C2H2Cu3I2N3 (space group P2/c) was studied in r2SCAN+rVV10, where its electrons per atom (filled shells, H 1s) equals 0.6, its band centre from the valence band top (filled shells, H 1s) equals -7.75 eV, its electrons per atom (filled shells, I 5p) equals 5.4 and its band centre from the valence band top (filled shells, I 5p) equals -3.41 eV.
Within r2SCAN+rVV10, C30H44N2O4 (space group P-1) is found to have an electrons per atom (filled shells, N 2p) of 3.3 and a band centre from the valence band top (filled shells, N 2p) of -4.76 eV.
Ni3AsSe (space group Pmc21) was studied in r2SCAN meta-GGA, where its electrons per atom (filled shells, Se 4p) equals 4.5 and its band centre from the Fermi level (filled shells, Se 4p) equals -4.86 eV.
Hf4PtGa3 (space group Pmm2) was studied in r2SCAN meta-GGA, where its electrons per atom (filled shells, Ga 4p) equals 2.5 and its band centre from the Fermi level (filled shells, Ga 4p) equals -2.83 eV.
CsCO (space group I4/mmm) was studied in r2SCAN meta-GGA, where its electrons per atom (filled shells, Cs 5p) equals 5.9, its band centre from the valence band top (filled shells, Cs 5p) equals -8.75 eV, its electrons per atom (filled shells, C 2p) equals 2.5, its band centre from the valence band top (filled shells, C 2p) equals -3.69 eV, its electrons per atom (filled shells, O 2p) equals 4.9 and its band centre from the valence band top (filled shells, O 2p) equals -4.60 eV.
Within r2SCAN+rVV10, Ba2SmInS5 (space group Cmc21) is found to have an electrons per atom (filled shells, S 3p) of 5.0 and a band centre from the valence band top (filled shells, S 3p) of -1.44 eV.
Sc2AsSe (space group P6_3/mmc) was studied in r2SCAN meta-GGA, where its electrons per atom (filled shells, Se 4p) equals 4.8 and its band centre from the Fermi level (filled shells, Se 4p) equals -4.52 eV.
Within r2SCAN meta-GGA, GaSr5Si2 (space group I4/mcm) is found to have an electrons per atom (filled shells, Ga 4s) of 1.7, a band centre from the Fermi level (filled shells, Ga 4s) of -5.52 eV, an electrons per atom (filled shells, Ga 4p) of 3.3, a band centre from the Fermi level (filled shells, Ga 4p) of -0.83 eV, an electrons per atom (filled shells, Si 3p) of 4.0 and a band centre from the Fermi level (filled shells, Si 3p) of -1.51 eV.
Pd2Pt5Ag (space group Pbam) was studied in r2SCAN meta-GGA, where its electrons per atom (filled shells, Pd 4d) equals 9.2, its band centre from the Fermi level (filled shells, Pd 4d) equals -2.71 eV, its electrons per atom (filled shells, Pt 5d) equals 9.0, its band centre from the Fermi level (filled shells, Pt 5d) equals -3.06 eV, its electrons per atom (filled shells, Ag 4d) equals 9.8 and its band centre from the Fermi level (filled shells, Ag 4d) equals -4.32 eV.
Within r2SCAN+rVV10, C19H38O7 (space group P1) is found to have an electrons per atom (filled shells, C 2p) of 2.9, a band centre from the valence band top (filled shells, C 2p) of -4.31 eV, an electrons per atom (filled shells, H 1s) of 0.6, a band centre from the valence band top (filled shells, H 1s) of -5.13 eV, an electrons per atom (filled shells, O 2p) of 4.9 and a band centre from the valence band top (filled shells, O 2p) of -4.18 eV.
Ag3MgAs2O8 (space group P1) was studied in r2SCAN meta-GGA, where its electrons per atom (filled shells, O 2p) equals 5.0 and its band centre from the valence band top (filled shells, O 2p) equals -3.39 eV.
Within r2SCAN+rVV10, C13H10ClNO (space group P-1) is found to have an electrons per atom (filled shells, N 2p) of 3.8, a band centre from the valence band top (filled shells, N 2p) of -5.95 eV, an electrons per atom (filled shells, Cl 3p) of 5.1 and a band centre from the valence band top (filled shells, Cl 3p) of -3.33 eV.
Within r2SCAN+rVV10, PuAgH2Cl8 (space group P-1) is found to have an electrons per atom (filled shells, Ag 4d) of 9.6, a band centre from the valence band top (filled shells, Ag 4d) of -3.00 eV, an electrons per atom (filled shells, Pu 6d) of 2.3, an electrons per atom (filled shells, Pu 5f) of 4.9, a band centre from the valence band top (filled shells, Pu 5f) of -1.06 eV and an electrons per atom (filled shells, H 1s) of 0.4.
Ca2PdIn8 (space group P4/mmm) was studied in r2SCAN meta-GGA, where its electrons per atom (filled shells, Pd 4d) equals 9.3, its band centre from the Fermi level (filled shells, Pd 4d) equals -3.61 eV, its electrons per atom (filled shells, In 5s) equals 1.2, its band centre from the Fermi level (filled shells, In 5s) equals -5.35 eV, its electrons per atom (filled shells, In 5p) equals 2.1 and its band centre from the Fermi level (filled shells, In 5p) equals -2.97 eV.
CuEr3GeS7 (space group P6_3) was studied in r2SCAN meta-GGA, where its electrons per atom (filled shells, Er 5d) equals 1.8, its electrons per atom (filled shells, Cu 3d) equals 9.7, its band centre from the valence band top (filled shells, Cu 3d) equals -1.83 eV, its electrons per atom (filled shells, Ge 4s) equals 1.2, its band centre from the valence band top (filled shells, Ge 4s) equals -10.41 eV and its electrons per atom (filled shells, Ge 4p) equals 2.2.
Within r2SCAN meta-GGA, Pd7MnP2 (space group I4/mmm) is found to have an electrons per atom (filled shells, Mn 3d) of 5.4, a band centre from the Fermi level (filled shells, Mn 3d) of -3.09 eV, an electrons per atom (filled shells, Pd 4d) of 9.2, a band centre from the Fermi level (filled shells, Pd 4d) of -3.43 eV, an electrons per atom (filled shells, P 3p) of 3.5 and a band centre from the Fermi level (filled shells, P 3p) of -5.53 eV.